Ti3Ge [Pm-3m]
functional: AM05
remark: doubtful
average Fermi velocity: 2.227 10⁵ m/s

NbCu2 [I4/mmm]
functional: rMS-RPBEl
remark: doubtful
average Fermi velocity: 5.154 10⁵ m/s

ordered Ba0.75Sr0.25 [P4/mmm]
functional: r²SCAN-L
average Fermi velocity: 2.502 10⁵ m/s

AgInTe2 (silver indium telluride) [R-3m], at the lattice parameters of AgBiTe2
functional: r2SCAN
average Fermi velocity: 5.137 10⁵ m/s

PdS (palladium sulfide) [P6_3/mmc], +2% isotropic strain within the (0001) plane
functional: r2SCAN
remark: doubtful
average Fermi velocity: 3.605 10⁵ m/s

ZnRh2In [Fm-3m], at the lattice parameters of LiRh2In
functional: r2SCAN
remark: doubtful
average Fermi velocity: 7.116 10⁵ m/s

HfSi (hafnium monosilicide) [P6_3/mmc]
functional: LDA
remark: doubtful
average Fermi velocity: 4.872 10⁵ m/s

Ag3Al [Pmm2]
functional: r2SCAN
remark: doubtful
average Fermi velocity: 9.713 10⁵ m/s

Ta2ZnAl [I4/mmm], on the lattice of Ta2AuAl
functional: r2SCAN
remark: doubtful
average Fermi velocity: 5.700 10⁵ m/s
Drude plasma energy ħω_p along the c axis: 4.373 eV
ρλ along the c-axis: 15.77 10⁻¹⁶ Ω m²

InBi2 [P6/mmm], -0.8% uniaxial strain along [1-100]
functional: LDA
remark: doubtful
average Fermi velocity: 10.18 10⁵ m/s

BaLa2Ru [R3m]
functional: HSE06
remark: doubtful
average Fermi velocity: 3.020 10⁵ m/s

Zr2AgAl [P4/mmm], [110] axis strained uniaxially by +0.5%
functional: PBEsol
average Fermi velocity: 3.644 10⁵ m/s
E_strain: 0.106 meV per atom
uniaxial normal stress (compression negative): 0.521 GPa